When tetragonal Au₂Sr₄BaO₈ (space group I4/mmm) is calculated with r²SCAN, the calculated density is 7.16 g/cm³, the energy above the convex hull of competing phases is -7 meV/atom and the cohesive energy per atom is 4.78 eV/atom. When monoclinic InCdAgSe₃ (space group Cm) is calculated with r²SCAN+rVV10, the calculated density is 5.67 g/cm³, the energy above the convex hull of competing phases is 14 meV/atom and the cohesive energy per atom is 3.10 eV/atom. When rhombohedral CuHfF₆ (space group R3̄) is calculated with r²SCAN, the calculated density is 5.359 g/cm³, the mean NN distance is 1.994 Å, the lattice constant a is 5.232 Å, the lattice parameter c is 13.96 Å and the Cu-site bond length averaged over the 6 nearest neighbours is 2.004 Å. When orthorhombic NiMgGe (space group Pnma) is calculated with r²SCAN, the calculated density is 5.77 g/cm³, the energy above the convex hull of competing phases is -9 meV/atom, the cohesive energy per atom is 3.77 eV/atom and the density of states at the Fermi energy is 0.39 per eV per atom. We ran r²SCAN on tetragonal AlV₄C₄ (space group I4/m) and found that its calculated density is 5.19 g/cm³, its energy above the convex hull of competing phases is 117 meV/atom, its cohesive energy per atom is 6.32 eV/atom and its density of states at the Fermi energy is 0.38 per eV per atom. When monoclinic Zn₂BN₂Cl (space group C2/c) is calculated with r²SCAN, the calculated density is 4.065 g/cm³, the mean NN distance is 1.727 Å, the lattice constant a is 8.978 Å, the unit cell dimension b is 6.246 Å, the lattice parameter c is 6.382 Å and the conventional-cell β is 110.6 degrees. When orthorhombic AlPtO₄ (space group Cmmm) is calculated with r²SCAN, the calculated density is 8.00 g/cm³, the energy above the convex hull of competing phases is 39 meV/atom, the cohesive energy per atom is 5.09 eV/atom and the density of states at the Fermi energy is 0.41 per eV per atom. We ran r²SCAN on orthorhombic IrSc₃B₇ (space group Cmcm) and found that its calculated density is 5.97 g/cm³, its energy above the convex hull of competing phases is 51 meV/atom, its cohesive energy per atom is 6.49 eV/atom and its density of states at the Fermi energy is 0.22 per eV per atom. We ran r²SCAN on hexagonal MoTa₄TiAs₆ (space group P6̄m2) and found that its calculated density is 10.62 g/cm³, its energy above the convex hull of competing phases is 46 meV/atom, its cohesive energy per atom is 5.55 eV/atom and its density of states at the Fermi energy is 0.31 per eV per atom. We ran r²SCAN on CdSb2 (space group I4122) and found that its calculated density is 6.11 g/cm³, its energy above the convex hull of competing phases is 8 meV/atom and its cohesive energy per atom is 2.11 eV/atom. We ran r²SCAN on CuBaOH (space group P4/nmm) and found that its calculated density is 6.356 g/cm³, its mean NN distance is 2.174 Å, its lattice constant a is 3.784 Å, its lattice parameter c is 7.949 Å and its Cu-site bond length averaged over the 5 nearest neighbours is 1.991 Å. When monoclinic Si₁₀GeC (space group Cm) is calculated with r²SCAN, the calculated density is 2.735 g/cm³, the mean NN distance is 2.209 Å, the lattice constant a is 19.42 Å, the unit cell dimension b is 3.734 Å, the lattice parameter c is 6.490 Å and the conventional-cell β is 109.4 degrees. We ran r²SCAN+rVV10 on triclinic BaFe₂O₃(OH)₂·9H₂O (space group P1̄) and found that its calculated density is 2.53 g/cm³, its energy above the convex hull of competing phases is 35 meV/atom and its cohesive energy per atom is 3.92 eV/atom. When orthorhombic Ti₅Ge₄ (space group Pnma) is calculated with r²SCAN, the calculated density is 6.12 g/cm³, the energy above the convex hull of competing phases is -22 meV/atom, the cohesive energy per atom is 5.06 eV/atom and the density of states at the Fermi energy is 0.52 per eV per atom. When rhombohedral GaLi₂RhSc₄ (space group R3̄m) is calculated with r²SCAN, the calculated density is 4.113 g/cm³, the mean NN distance is 2.822 Å, the lattice constant a is 4.697 Å, the lattice parameter c is 23.23 Å and the Li-site bond length averaged over the 14 nearest neighbours is 3.078 Å. When hexagonal Ru₆ScP₄ (space group P6̄m2) is calculated with r²SCAN, the calculated density is 8.59 g/cm³, the energy above the convex hull of competing phases is -4 meV/atom, the cohesive energy per atom is 5.82 eV/atom and the density of states at the Fermi energy is 0.38 per eV per atom. We ran r²SCAN+rVV10 on La₂O₃-ZrO₂ glass (47.3 mol% ZrO₂, balance La₂O₃) (remark: a learned potential made the glass) and found that its mass density (ρ) is 5.93 g/cm³. When Ti3WN6 (space group C2/m) is calculated with r²SCAN, the calculated density is 4.95 g/cm³, the cohesive energy per atom is 6.32 eV/atom and the density of states at the Fermi energy is 0.19 per eV per atom. We ran r²SCAN on monoclinic Ta₅TiC₃ (space group C2/m) and found that its calculated density is 13.2 g/cm³. We ran r²SCAN on hexagonal Hf₂MgC (space group P6₃/mmc) and found that its calculated density is 8.963 g/cm³, its mean NN distance is 2.515 Å, its lattice constant a is 3.279 Å, its lattice parameter c is 15.65 Å and its Hf-site bond length averaged over the 3 nearest neighbours is 2.261 Å. When CaGe(BO3)2 (space group R-3) is calculated with r²SCAN, the calculated density is 3.82 g/cm³, the energy above the convex hull of competing phases is 6 meV/atom and the cohesive energy per atom is 6.14 eV/atom. When monoclinic VSr₂O₄ (space group P2₁/c) is calculated with r²SCAN+U, the calculated density is 4.54 g/cm³. When Hf₀.₇₆Sc₀.₁₄Ta₀.₁O₁.₉₈ glass is calculated with r²SCAN+rVV10 (remark: a learned potential made the glass), the mass density (ρ) is 8.659 g/cm³, the Young's modulus is 149.914 GPa, the average number of nearest neighbors per cation is 6.313, the mean bond length ⟨d⟩ is 2.094 Å and the formation energy E_f is -3.666 eV/atom. We ran r²SCAN+rVV10 on Ge₂₀Sb₁₃Te₆₇ glass (remark: a learned potential made the glass) and found that its mass density (ρ) is 5.66 g/cm³.